Computed values

1. SrCa2Au6 (space group #71): DFT-r2SCAN plasma frequency 4.32 eV, rms Fermi velocity ⟨v_F²⟩^(1/2) 7.56 ×10⁵ m/s, λ × ρ0 21.4 ×10⁻¹⁶ Ω m², ħω_p,min 3.92 eV, maximum plasma frequency 4.55 eV, resistivity–mean free path product along the best axis 19.6 ×10⁻¹⁶ Ω m²
2. ScNb5C5 (space group #12): DFT-r2SCAN plasma frequency 3.17 eV, rms Fermi velocity ⟨v_F²⟩^(1/2) 3.79 ×10⁵ m/s, λ × ρ0 20.2 ×10⁻¹⁶ Ω m², ħω_p,min 2.99 eV, maximum plasma frequency 3.47 eV, resistivity–mean free path product along the best axis 17.0 ×10⁻¹⁶ Ω m²